DFT results

Q: What does r2SCAN+rVV10 give for amorphous SiCN:H (46 at.% Si, 14 at.% C, 13 at.% N and 27 at.% H, 2.032 g/cc) (remark: a learned potential made the glass; this method failed its lab check; its conductivities tend to be low)?
A: The Allen-Feldman thermal conductivity at 300 K is 0.577 W/(m K) and the thermal diffusivity at 300 K is 0.342 mm²/s.

Task: estimate the r2SCAN+rVV10 result for amorphous Ge18.7Ti14.7O66.7 (remark: a learned potential made the glass; this method failed its lab check; its conductivities tend to be low).
Answer: Allen-Feldman thermal conductivity at 300 K 0.783 W/(m K) and thermal diffusivity at 300 K 0.362 mm²/s

Task: estimate the r2SCAN+rVV10 result for amorphous Si23.5Mg20.1O35N21.4 (remark: a learned potential made the glass; this method failed its lab check; its conductivities tend to be low).
Answer: Allen-Feldman thermal conductivity at 300 K 1.22 W/(m K) and thermal diffusivity at 300 K 0.535 mm²/s

Q: What does r2SCAN+rVV10 give for amorphous In22.4Ga12.9Si3.9O60.8 (remark: a learned potential made the glass; this method failed its lab check; its conductivities tend to be low)?
A: The Allen-Feldman thermal conductivity at 300 K is 0.725 W/(m K) and the thermal diffusivity at 300 K is 0.297 mm²/s.

Task: estimate the r2SCAN+rVV10 result for amorphous C84Si9O7 at 2.307 g/cm³ (remark: a learned potential made the glass; this method failed its lab check; its conductivities tend to be low).
Answer: Allen-Feldman thermal conductivity at 300 K 1.47 W/(m K) and thermal diffusivity at 300 K 0.826 mm²/s

Q: What does r2SCAN+rVV10 give for amorphous Ge32Si29Te39 (remark: a learned potential made the glass; this method failed its lab check; its conductivities tend to be low)?
A: The Allen-Feldman thermal conductivity at 300 K is 0.169 W/(m K) and the thermal diffusivity at 300 K is 0.127 mm²/s.

Task: estimate the r2SCAN+rVV10 result for amorphous Si56Mg36Al8 oxide (remark: a learned potential made the glass; this method failed its lab check; its conductivities tend to be low).
Answer: Allen-Feldman thermal conductivity at 300 K 1.01 W/(m K) and thermal diffusivity at 300 K 0.485 mm²/s

Task: estimate the r2SCAN+rVV10 result for amorphous SiB0.176 (2.456 g/cc) (remark: a learned potential made the glass; this method failed its lab check; its conductivities tend to be low).
Answer: Allen-Feldman thermal conductivity at 300 K 0.747 W/(m K) and thermal diffusivity at 300 K 0.402 mm²/s

Task: estimate the r2SCAN+rVV10 result for amorphous germanium-silicon-antimony-tellurium (21 at.% Ge, 6 at.% Si, 28 at.% Sb and 45 at.% Te) (remark: a learned potential made the glass; this method failed its lab check; its conductivities tend to be low).
Answer: Allen-Feldman thermal conductivity at 300 K 0.144 W/(m K) and thermal diffusivity at 300 K 0.118 mm²/s

Task: estimate the r2SCAN+rVV10 result for amorphous SiB0.085N0.61 (2.596 g/cc) (remark: a learned potential made the glass; this method failed its lab check; its conductivities tend to be low).
Answer: Allen-Feldman thermal conductivity at 300 K 0.914 W/(m K) and thermal diffusivity at 300 K 0.488 mm²/s

Q: What does r2SCAN+rVV10 give for amorphous Nb22.1Bi9O68.8 (remark: a learned potential made the glass; this method failed its lab check; its conductivities tend to be low)?
A: The Allen-Feldman thermal conductivity at 300 K is 0.641 W/(m K) and the thermal diffusivity at 300 K is 0.307 mm²/s.

Task: estimate the r2SCAN+rVV10 result for amorphous Hf19.5Si12Sr2.7O65.8 (remark: a learned potential made the glass; this method failed its lab check; its conductivities tend to be low).
Answer: Allen-Feldman thermal conductivity at 300 K 0.648 W/(m K) and thermal diffusivity at 300 K 0.292 mm²/s

Q: What does r2SCAN+rVV10 give for amorphous Hf85Al15 oxynitride with 22% N (remark: a learned potential made the glass; this method failed its lab check; its conductivities tend to be low)?
A: The Allen-Feldman thermal conductivity at 300 K is 0.815 W/(m K) and the thermal diffusivity at 300 K is 0.326 mm²/s.

Task: estimate the r2SCAN+rVV10 result for amorphous La22.5Al20.8O40.3N16.4 (remark: a learned potential made the glass; this method failed its lab check; its conductivities tend to be low).
Answer: Allen-Feldman thermal conductivity at 300 K 0.751 W/(m K) and thermal diffusivity at 300 K 0.357 mm²/s

Task: estimate the r2SCAN+rVV10 result for amorphous germanium-selenium-sulfur (32 at.% Ge, 43 at.% Se and 25 at.% S) (remark: a learned potential made the glass; this method failed its lab check; its conductivities tend to be low).
Answer: Allen-Feldman thermal conductivity at 300 K 0.153 W/(m K) and thermal diffusivity at 300 K 0.121 mm²/s

Task: estimate the r2SCAN+rVV10 result for amorphous Si58Al30Zr12 oxynitride with 35% N (remark: a learned potential made the glass; this method failed its lab check; its conductivities tend to be low).
Answer: Allen-Feldman thermal conductivity at 300 K 1.08 W/(m K) and thermal diffusivity at 300 K 0.504 mm²/s

Q: What does r2SCAN+rVV10 give for amorphous Si37Al1.9O29.3N31.7 (remark: a learned potential made the glass; this method failed its lab check; its conductivities tend to be low)?
A: The Allen-Feldman thermal conductivity at 300 K is 1.15 W/(m K) and the thermal diffusivity at 300 K is 0.592 mm²/s.

Task: estimate the r2SCAN+rVV10 result for amorphous antimony-tellurium-selenium-sulfur (14 at.% Sb, 13 at.% Te, 64 at.% Se and 9 at.% S) (remark: a learned potential made the glass; this method failed its lab check; its conductivities tend to be low).
Answer: Allen-Feldman thermal conductivity at 300 K 0.140 W/(m K) and thermal diffusivity at 300 K 0.110 mm²/s

Q: What does r2SCAN+rVV10 give for amorphous SiN:H (68 at.% Si, 12 at.% N and 20 at.% H, 2.341 g/cc) (remark: a learned potential made the glass; this method failed its lab check; its conductivities tend to be low)?
A: The Allen-Feldman thermal conductivity at 300 K is 0.649 W/(m K) and the thermal diffusivity at 300 K is 0.355 mm²/s.

Q: What does r2SCAN+rVV10 give for amorphous B19.8Si11.4Ti5.5O63.4 (remark: a learned potential made the glass; this method failed its lab check; its conductivities tend to be low)?
A: The Allen-Feldman thermal conductivity at 300 K is 0.657 W/(m K) and the thermal diffusivity at 300 K is 0.369 mm²/s.

Task: estimate the r2SCAN+rVV10 result for amorphous germanium-antimony-tellurium-selenium (28 at.% Ge, 14 at.% Sb, 34 at.% Te and 24 at.% Se) (remark: a learned potential made the glass; this method failed its lab check; its conductivities tend to be low).
Answer: Allen-Feldman thermal conductivity at 300 K 0.152 W/(m K) and thermal diffusivity at 300 K 0.120 mm²/s

Task: estimate the r2SCAN+rVV10 result for amorphous Al16Si13.7Hf8.4O48.8N13 (remark: a learned potential made the glass; this method failed its lab check; its conductivities tend to be low).
Answer: Allen-Feldman thermal conductivity at 300 K 0.904 W/(m K) and thermal diffusivity at 300 K 0.404 mm²/s

Q: What does r2SCAN+rVV10 give for amorphous germanium-silicon-tellurium-selenium (6 at.% Ge, 10 at.% Si, 49 at.% Te and 35 at.% Se) (remark: a learned potential made the glass; the alloy has partly unmixed; this method failed its lab check; its conductivities tend to be low)?
A: The Allen-Feldman thermal conductivity at 300 K is 0.122 W/(m K) and the thermal diffusivity at 300 K is 0.105 mm²/s.

Task: estimate the r2SCAN+rVV10 result for amorphous Zn22.2Hf11.1Mg11.1O55.6 (remark: a learned potential made the glass; this method failed its lab check; its conductivities tend to be low).
Answer: Allen-Feldman thermal conductivity at 300 K 0.795 W/(m K) and thermal diffusivity at 300 K 0.300 mm²/s